Calculated properties

With rSCAN, we obtain for Sc4SiGe3 (Cm) (remark: doubtful: it includes the strain energy of another functional's geometry) an energy relative to the composition-weighted average of ScSi and ScGe in their Cmcm forms of 6.001 meV/atom.